DFT results

crystal & space group & functional & result & observed \\
\hline
tetragonal CrN2U2 & I4/mmm & DFT (r2SCAN) & density 12.19 g/cm³; cohesive energy 5.88 eV/atom; states at Fermi level 0.848 per eV per atom & - \\
monoclinic Cl3CrCs & C2/c & r²SCAN+U+rVV10 & density 3.53 g/cm³; energy above competing phases -31 meV/atom & - \\
Ba2Si6P6S5 & C2 & r²SCAN+rVV10 & density 3.18 g/cm³; energy above competing phases 104 meV/atom; cohesive energy 4.44 eV/atom & - \\
trigonal Br2Sr2Te & P-3m1 & DFT (r2SCAN) & density 4.14 g/cm³; energy above competing phases 21 meV/atom; cohesive energy 3.95 eV/atom & - \\
orthorhombic BLiO2 & Cmc2_1 & DFT (r2SCAN) & density 2.99 g/cm³; cohesive energy 5.86 eV/atom & BLiO2 (phase not stated): density 2.18 g/cm³ (298 K, monoclinic) \\
rhombohedral F3Li7Mn2O6 & R-3 & r²SCAN+U & density 3.53 g/cm³; energy above competing phases 1 meV/atom & - \\
VSbO4 & Pnna & DFT (r2SCAN) & density 5.24 g/cm³; cohesive energy 5.15 eV/atom & VSbO4 (P42/mnm): density 5.98 g/cm³ \\
orthorhombic AgC6Cs2Sc & Amm2 & DFT-PBEsol & density 3.44 g/cm³ & - \\
kermesite (OS2Sb2) & - & r²SCAN+rVV10 & density 4.83 g/cm³; energy above competing phases -5 meV/atom; cohesive energy 3.62 eV/atom & density 4.68 g/cm³ (kermesite, specific gravity) \\
monoclinic Ag2F9K2 & C2/m & r²SCAN+rVV10 & density 3.92 g/cm³; energy above competing phases 65 meV/atom; cohesive energy 3.00 eV/atom & - \\
trigonal CsTe2Tl3 & P3m1 & r²SCAN+rVV10 & density 7.04 g/cm³; cohesive energy 2.67 eV/atom & - \\
orthorhombic IrLuP & Pnma & DFT (r2SCAN) & density 13.63 g/cm³; energy above competing phases 72 meV/atom; cohesive energy 6.18 eV/atom; states at Fermi level 0.44 per eV per atom & - \\
Ba2Au & P63mc & r²SCAN+rVV10 & density 5.35 g/cm³; energy above competing phases 18 meV/atom; cohesive energy 3.26 eV/atom & - \\
orthorhombic BSiTc & Pnma & DFT (r2SCAN) & density 6.82 g/cm³; energy above competing phases 75 meV/atom; cohesive energy 6.13 eV/atom; states at Fermi level 0.06 per eV per atom & - \\
cubic Ru2TaTi & Fm-3m & DFT (r2SCAN) & density 11.87 g/cm³; energy above competing phases 29 meV/atom; cohesive energy 6.92 eV/atom; states at Fermi level 0.78 per eV per atom & - \\
orthorhombic Fe2LiNbO6 & Fdd2 & DFT (r2SCAN) & density 4.72 g/cm³; energy above competing phases 121 meV/atom; cohesive energy 5.56 eV/atom & - \\
Nb2TeSI2 & Imm2 & r²SCAN+rVV10 & density 6.14 g/cm³; energy above competing phases 10 meV/atom; cohesive energy 4.50 eV/atom & - \\
tetragonal BaIr2P2 & I4/mmm & DFT (r2SCAN) & density 9.70 g/cm³; cohesive energy 5.59 eV/atom; states at Fermi level 0.49 per eV per atom & - \\
tetragonal CsIr2P2 & I4/mmm & DFT-PBE & density 8.40 g/cm³; energy above competing phases -203 meV/atom; cohesive energy 5.13 eV/atom; states at Fermi level 0.24 per eV per atom & - \\
2H-AgNiO2 & P6_3/mmc & DFT (r2SCAN) & density 7.29 g/cm³; energy above competing phases -62 meV/atom; cohesive energy 4.11 eV/atom; states at Fermi level 0.38 per eV per atom & - \\
PbO2 & Fm-3m & DFT (r2SCAN) & density 10.56 g/cm³; energy above competing phases 120 meV/atom; cohesive energy 3.68 eV/atom; states at Fermi level 0.13 per eV per atom & PbO2 (P42/mnm): cohesive energy 970.7 kJ/mol (298.15 K, atomisation enthalpy at 298 K); PbO2 (plattnerite, P42/mnm): density 9.64 g/cm³ \\
ThScB4 & P6/mmm & DFT-PBEsol & density 7.77 g/cm³; states at Fermi level 0.25 per eV per atom & - \\
hexagonal Mo2PbS6Zr & P6_3/mcm & DFT (r2SCAN) & density 5.30 g/cm³; energy above competing phases 23 meV/atom; cohesive energy 4.85 eV/atom & - \\
monoclinic F12Li5Ni2 & C2 & r²SCAN+U & density 3.55 g/cm³; energy above competing phases 41 meV/atom & - \\
cubic BF6K3 & Fm-3m & DFT (r2SCAN) & density 2.93 g/cm³; energy above competing phases 310 meV/atom; cohesive energy 4.22 eV/atom & - \\
cubic Ge6Ru6U5 & Im-3m & DFT-PBE & density 11.95 g/cm³; energy above competing phases 148 meV/atom; cohesive energy 5.85 eV/atom; states at Fermi level 1.61 per eV per atom & - \\
Mg(ClO4)2·2H2O & C2/m & r²SCAN+rVV10 & density 2.37 g/cm³; energy above competing phases 45 meV/atom; cohesive energy 3.27 eV/atom & - \\
monoclinic Ag2CsPS4 & C2 & r²SCAN+rVV10 & density 4.26 g/cm³; energy above competing phases 8 meV/atom; cohesive energy 3.45 eV/atom & - \\
orthorhombic Br3CuRb & Pbcn & r²SCAN+rVV10 & density 4.47 g/cm³; energy above competing phases 13 meV/atom; cohesive energy 2.94 eV/atom & - \\
LuPd2Al & Fm-3m & DFT (r2SCAN) & density 10.06 g/cm³; energy above competing phases 44 meV/atom; cohesive energy 4.95 eV/atom; states at Fermi level 0.44 per eV per atom & - \\
orthorhombic F3MnNa & Fdd2 & r²SCAN+U & density 3.12 g/cm³; energy above competing phases 56 meV/atom & F3MnNa (Pnma): density 3.492 g/cm³ (X-ray density) \\
W2CuAl2 & I4/mmm & DFT (r2SCAN) & density 10.97 g/cm³; energy above competing phases 89 meV/atom; cohesive energy 5.47 eV/atom; states at Fermi level 0.41 per eV per atom & - \\